Simulation summary

- hexagonal Zn3Cu2Hf3 [No. 189]: r2SCAN colour CIELAB (L*) 80, colour CIELAB (a*) 5, colour CIELAB (b*) 2, colour CIELAB (C*) 5
- cubic HfMg6O8 [No. 225]: r2SCAN (remark: without LO-TO splitting) top optical phonon 698 cm⁻¹
- orthorhombic AlLa3O6 [No. 36]: r²SCAN+U, at the ground state's structure estimated depth of Ce³⁺'s 5d level below the conduction band 0.50 eV
- monoclinic Ag2TeSe2S [No. 9]: r²SCAN with spin–orbit coupling (remark: The undoped crystal's own electrons and holes change the coefficient by 10 μV/K or more up to 10¹⁸ per cm³ at 600 K and up to 10¹⁹ at 900 K, and the second set's often at heavier doping and lower temperature too. Those values hang on the gap, and on giving electrons and holes the same relaxation time. r2SCAN usually makes a gap too narrow. HSE06 gives these bands a gap of 1.24 eV) undoped Seebeck coefficient (best conducting, 600 K) 128 μV/K, undoped Seebeck coefficient (best conducting, 900 K) 84 μV/K, undoped Seebeck coefficient (second, 600 K) -220 μV/K, undoped Seebeck coefficient (second, 900 K) -83 μV/K, undoped Seebeck coefficient (third, 600 K) -110 μV/K, undoped Seebeck coefficient (third, 900 K) -39 μV/K
- orthorhombic silicon monoselenide [No. 36]: r2SCAN density 3.48 g/cm³, energy above competing phases 51 meV/atom, cohesive energy 3.94 eV/atom
- hexagonal SnHgBa [No. 194]: r²SCAN+rVV10 shear modulus 26 GPa, Young's modulus 63 GPa
- AuI3 [P21/c]: HSE06 calculated least direct gap 1.18 eV, calculated band gap with spin-orbit coupling 0.67 eV
- rhombohedral HgPbTl2Cl6 [No. 146]: r²SCAN with spin–orbit coupling valence spin splitting 1 meV, valence spin splitting coefficient α 0.06 eV Å, conduction spin splitting 0.00 meV, conduction spin splitting coefficient α 0.17 eV Å
- cubic calcium fluoride [No. 225], interstitial H adjacent to Y incorporated on the Ca sublattice: HSE06 (remark: Y_Ca–H_i(+2) is lower with its parts further apart) net spin moment (charge +2) 0 μB
- tetragonal Pd4TaW [No. 123]: PET-OMat-S (machine-learned potential) shear modulus (Hill average) 72.48 GPa, Young's modulus (Hill average) 192.6 GPa, elastic constant C11 328.0 GPa, elastic constant C12 91.02 GPa, elastic constant C13 147.5 GPa, elastic constant C33 260.5 GPa
- hexagonal PdNiSrGe [No. 187]: r2SCAN density 6.575 g/cm³, mean distance to the nearest neighbour 2.628 Å, lattice constant a 4.237 Å, lattice constant c 10.57 Å, mean distance from the Ge site to its 6 nearest neighbours 2.489 Å
- orthorhombic Mo3Cu2Cs2O12 [No. 19]: r²SCAN+U (remark: the magnetic order is undecided) net moment 0.00 μB per atom
- tetragonal CdCuAgGeSe4 [No. 82], interstitial H, in the growth that favours it most: r²SCAN+rVV10 with HSE06 band edges formation energy with Fermi level at valence band top (charge +1) 0.98 eV, formation energy with Fermi level at valence band top (charge 0) 1.79 eV, formation energy with Fermi level at valence band top (charge -1) 2.69 eV
- Ni3Cu [P4/mmm]: r2SCAN highest phonon frequency 303 cm-1, mean phonon frequency 205 cm-1, Debye temperature of the mean phonon frequency 393 K, widest phonon gap 0 cm-1, zero point energy 38.1 meV/atom, isochoric specific heat at 298 K 0.382 J/(g K)
- monoclinic BaMoO6Se [No. 14]: HSE06 calculated least direct gap 4.55 eV, calculated band gap with spin-orbit coupling 4.41 eV
- monoclinic RuAcO4Cl [No. 12]: HSE06 sizes of the largest moments within atomic spheres (Ru) 0.79 μB, sizes of the largest moments within atomic spheres (O) 0.19 μB
- ZrH on GaN(10-10): r²SCAN with HSE06 band edges (remark: this method failed its lab check) electron barrier 0.73 eV, hole barrier 2.42 eV
- RbAg2TaS4 [Ama2]: HSE06 calculated least direct gap 3.09 eV, calculated band gap with spin-orbit coupling 3.00 eV, calculated least direct gap with spin-orbit coupling 3.06 eV
- orthorhombic Fe3CaO5 [No. 63]: r²SCAN+U highest phonon frequency 701 cm-1, mean phonon frequency 327 cm-1, Debye temperature of the mean phonon frequency 627 K, widest phonon gap 0 cm-1, zero point energy 60.8 meV/atom, isochoric specific heat at 298 K 0.625 J/(g K)
- monoclinic AuAgTe2S2 [No. 13]: r²SCAN+rVV10 absorption of a small sphere in water (400 to 700 nm) 15 μm²/μm³, absorption of a small sphere in water (700 to 1350 nm) 4.3 μm²/μm³
- orthorhombic SeO2Cl2 [No. 43], at 4 GPa: r²SCAN+D3(BJ) calculated smallest direct gap 2.826 eV
- rhombohedral MgNaN(0001) slab [No. 160]: r²SCAN+rVV10 (remark: may be polar) surface energy 0.57 J/m²
- cubic SnMg23Ce6 [No. 225], 119Sn Mössbauer parameters: r2SCAN isomer shift against CaSnO3 or SnO2 (Sn) 2.05 mm/s, quadrupole splitting (Sn) -0.01 mm/s, field gradient Vzz (Sn) 0.082 ×10²¹ V/m², field gradient's asymmetry (Sn) 0.12
- In3Al2As5 [C2/m]: PET-OMat-S (machine-learned potential) shear modulus (Hill average) 27.12 GPa, Young's modulus (Hill average) 71.14 GPa, Poisson's ratio (Hill average) 0.311, longitudinal speed of sound in a polycrystal 4.097 km/s, transverse speed of sound in a polycrystal 2.143 km/s, elastic Debye temperature 255.8 K
- cubic GaCuIrMg [No. 216]: r2SCAN wavelength (dip in reflectance) 420 nm, reflectance (dip in reflectance) 38 %
- hexagonal Hf4SiN3(10-12) slab [No. 194]: r2SCAN work function 3.36 eV
- monoclinic Cu2Pd [No. 12], +1.2% uniaxial strain along [100]: MEAM (force field) (remark: without LO-TO splitting) top optical phonon 208 cm⁻¹
- cubic Zn3BeTe4 [No. 215]: HSE06 calculated band gap 2.67 eV
- tetragonal Zn3AgCa2Ge4 [No. 115]: r2SCAN interband ε2 (0.5 eV) 74, interband ε2 (0.75 eV) 33, interband ε2 (1 eV) 20, interband ε2 (1.25 eV) 16, interband ε2 (1.5 eV) 11, interband ε2 (2 eV) 19
- orthorhombic Zn6Au5Ag [No. 65]: r2SCAN absorption of a small sphere in water (400 to 700 nm) 17 μm²/μm³, absorption of a small sphere in water (700 to 1350 nm) 1.2 μm²/μm³
- hexagonal Al2GaLa2Ge [No. 187]: MS1 density of states within about 0.2 eV of the Fermi level 0.401 states/eV per atom
- tetragonal Al4In3AuBa2 [No. 115]: r2SCAN width of hyperbolic range 0.00 eV, mean interband ε2 from 800 to 2500 nm 26